| crystal | symmetry | theory | remark | result |
|---|---|---|---|---|
| TlPuH2Br8 | P-1 | r²SCAN+rVV10 | - | elastic stiffness constant C45 -1.6 GPa; elastic stiffness constant C46 2.1 GPa; elastic stiffness constant C56 -0.3 GPa |
| La6P5Se | C2/m | r²SCAN+rVV10 | - | elastic stiffness constant C44 62.7 GPa; elastic stiffness constant C55 62.5 GPa; elastic stiffness constant C66 48.3 GPa; elastic stiffness constant C15 -20.0 GPa; elastic stiffness constant C25 20.2 GPa; elastic stiffness constant C35 0.1 GPa |
| BaRhIn2 | Cmcm | DFT (r2SCAN) | - | elastic stiffness constant C44 29.4 GPa; elastic stiffness constant C55 48.3 GPa; elastic stiffness constant C66 24.3 GPa |
| TiAl3-type VPt3 | - | DFT (r2SCAN) | - | elastic stiffness constant C11 368 GPa; elastic stiffness constant C12 216 GPa; elastic stiffness constant C13 196 GPa; elastic stiffness constant C33 362 GPa; elastic stiffness constant C44 143 GPa; elastic stiffness constant C66 174 GPa |
| HfNbP | Pnma | DFT (r2SCAN) | - | elastic stiffness constant C11 328 GPa; elastic stiffness constant C12 152 GPa; elastic stiffness constant C13 83.1 GPa; elastic stiffness constant C22 294 GPa; elastic stiffness constant C23 122 GPa; elastic stiffness constant C33 342 GPa |
| SrPtSn | Pnma | DFT (r2SCAN) | - | elastic stiffness constant C44 44.0 GPa; elastic stiffness constant C55 26.4 GPa; elastic stiffness constant C66 24.9 GPa |
| Tl4ZrS4 | P-1 | r²SCAN+rVV10 | - | elastic stiffness constant C24 -1.1 GPa; elastic stiffness constant C25 -0.1 GPa; elastic stiffness constant C26 -6.1 GPa; elastic stiffness constant C34 0.9 GPa; elastic stiffness constant C35 -4.6 GPa; elastic stiffness constant C36 -0.8 GPa |
| In2TaF8 | P-1 | r²SCAN+rVV10 | - | elastic stiffness constant C24 -11.2 GPa; elastic stiffness constant C25 0.3 GPa; elastic stiffness constant C26 -3.6 GPa; elastic stiffness constant C34 -13.5 GPa; elastic stiffness constant C35 -1.4 GPa; elastic stiffness constant C36 5.4 GPa |
| Fe8O9 | P-1 | r²SCAN+U | - | elastic stiffness constant C11 235 GPa; elastic stiffness constant C12 108 GPa; elastic stiffness constant C13 107 GPa; elastic stiffness constant C22 261 GPa; elastic stiffness constant C23 118 GPa; elastic stiffness constant C33 252 GPa |
| Ba3PdZn | P2_1/m | DFT (r2SCAN) | - | elastic stiffness constant C11 27.7 GPa; elastic stiffness constant C12 14.6 GPa; elastic stiffness constant C13 12.6 GPa; elastic stiffness constant C22 39.1 GPa; elastic stiffness constant C23 14.1 GPa; elastic stiffness constant C33 15.4 GPa |
| La3Co | Pnma | DFT (r2SCAN) | - | elastic stiffness constant C11 53.3 GPa; elastic stiffness constant C12 14.7 GPa; elastic stiffness constant C13 23.0 GPa; elastic stiffness constant C22 42.9 GPa; elastic stiffness constant C23 28.4 GPa; elastic stiffness constant C33 52.1 GPa |
| FeNi9Ga2 | P4/mmm | DFT (r2SCAN) | - | elastic stiffness constant C11 285 GPa; elastic stiffness constant C12 165 GPa; elastic stiffness constant C13 166 GPa; elastic stiffness constant C33 284 GPa; elastic stiffness constant C44 139 GPa; elastic stiffness constant C66 140 GPa |
| SrMgSi | Pnma | DFT (r2SCAN) | - | elastic stiffness constant C44 49.4 GPa; elastic stiffness constant C55 33.2 GPa; elastic stiffness constant C66 42.4 GPa |
| spinel MgIn2S4 | - | DFT (r2SCAN) | - | elastic stiffness constant C11 92.6 GPa; elastic stiffness constant C12 62.3 GPa; elastic stiffness constant C44 41.0 GPa |
| NiSbSe | P213 | DFT (r2SCAN) | - | elastic stiffness constant C11 179 GPa; elastic stiffness constant C12 53.5 GPa; elastic stiffness constant C44 47.3 GPa |
| DyWO4Cl | C2/m | DFT (r2SCAN) | - | elastic stiffness constant C11 156 GPa; elastic stiffness constant C12 44.0 GPa; elastic stiffness constant C13 68.9 GPa; elastic stiffness constant C22 167 GPa; elastic stiffness constant C23 27.6 GPa; elastic stiffness constant C33 125 GPa |
| Y4SiSbSe2 | P2/m | r²SCAN+rVV10 | - | elastic stiffness constant C44 60.5 GPa; elastic stiffness constant C55 59.5 GPa; elastic stiffness constant C66 49.6 GPa; elastic stiffness constant C15 -18.6 GPa; elastic stiffness constant C25 17.3 GPa; elastic stiffness constant C35 1.6 GPa |
| C12H8Cl2N4Ni | Fdd2 | r²SCAN+rVV10 | - | elastic stiffness constant C44 1.5 GPa; elastic stiffness constant C55 0.4 GPa; elastic stiffness constant C66 7.7 GPa |
| BaIrAs2 | Cmcm | DFT (r2SCAN) | - | elastic stiffness constant C44 -0.1 GPa; elastic stiffness constant C55 46.7 GPa; elastic stiffness constant C66 42.3 GPa |
| TiWSi | Pnma | DFT (r2SCAN) | - | elastic stiffness constant C11 334 GPa; elastic stiffness constant C12 167 GPa; elastic stiffness constant C13 114 GPa; elastic stiffness constant C22 280 GPa; elastic stiffness constant C23 138 GPa; elastic stiffness constant C33 431 GPa |
| Mg2Cd3Se5 | I-4m2 | r²SCAN+rVV10 | - | elastic stiffness constant C11 78.7 GPa; elastic stiffness constant C12 32.9 GPa; elastic stiffness constant C13 46.7 GPa; elastic stiffness constant C33 62.6 GPa; elastic stiffness constant C44 22.8 GPa; elastic stiffness constant C66 8.8 GPa |
| HfTiFe2Ir2Al2 | P-4m2 | DFT (r2SCAN) | - | elastic stiffness constant C11 405 GPa; elastic stiffness constant C12 122 GPa; elastic stiffness constant C13 138 GPa; elastic stiffness constant C33 394 GPa; elastic stiffness constant C44 141 GPa; elastic stiffness constant C66 130 GPa |
| YB12H12 | C2/c | DFT (r2SCAN) | elastically unstable | elastic stiffness constant C46 -0.8 GPa |
| MgZrZn6 | Amm2 | DFT (r2SCAN) | - | elastic stiffness constant C44 19.3 GPa; elastic stiffness constant C55 52.4 GPa; elastic stiffness constant C66 61.3 GPa |
| TmAgSe2 | P2_12_12_1 | DFT (r2SCAN) | - | elastic stiffness constant C11 84.3 GPa; elastic stiffness constant C12 40.0 GPa; elastic stiffness constant C13 46.0 GPa; elastic stiffness constant C22 86.2 GPa; elastic stiffness constant C23 50.7 GPa; elastic stiffness constant C33 103 GPa |
| Rb2O2H2SeCl4 | Cmc2_1 | DFT (r2SCAN) | - | elastic stiffness constant C44 10.5 GPa; elastic stiffness constant C55 6.9 GPa; elastic stiffness constant C66 11.0 GPa |
| La2CuSnO6 | P2_1/m | DFT (r2SCAN) | - | elastic stiffness constant C11 265 GPa; elastic stiffness constant C12 97.2 GPa; elastic stiffness constant C13 104 GPa; elastic stiffness constant C22 277 GPa; elastic stiffness constant C23 106 GPa; elastic stiffness constant C33 196 GPa |
| TaNi6In | P4/mmm | DFT (r2SCAN) | - | elastic stiffness constant C11 301 GPa; elastic stiffness constant C12 159 GPa; elastic stiffness constant C13 156 GPa; elastic stiffness constant C33 290 GPa; elastic stiffness constant C44 124 GPa; elastic stiffness constant C66 132 GPa |
| Ta5Rh | Cmmm | DFT (r2SCAN) | - | elastic stiffness constant C11 309 GPa; elastic stiffness constant C12 167 GPa; elastic stiffness constant C13 186 GPa; elastic stiffness constant C22 336 GPa; elastic stiffness constant C23 178 GPa; elastic stiffness constant C33 288 GPa |
| Ti3Te | Pm-3m | DFT (r2SCAN) | - | elastic stiffness constant C11 119 GPa; elastic stiffness constant C12 107 GPa; elastic stiffness constant C44 88.0 GPa |
| Co3NiAs12 | R-3 | DFT (r2SCAN) | - | elastic stiffness constant C15 0.7 GPa |
| RhPdBi2 | P-3m1 | DFT (r2SCAN) | - | elastic stiffness constant C11 143 GPa; elastic stiffness constant C12 96.2 GPa; elastic stiffness constant C13 85.5 GPa; elastic stiffness constant C33 169 GPa; elastic stiffness constant C44 43.6 GPa; elastic stiffness constant C14 2.1 GPa |